Computed values

AlAsO4 [F-43m]; B3PW91; calculated E_g: 6.43 eV
Sc3Pd2 [P4/mmm], (110) surface, 6.9 Å film; DFT-PBEsol; calculated E_g: 0.00 eV
CdP [Pbca]; hybrid DFT (HSE06); calculated E_g: 1.14 eV
K2Au2NpTe4 [C2/m]; hybrid DFT (HSE06); calculated E_g: 0.00 eV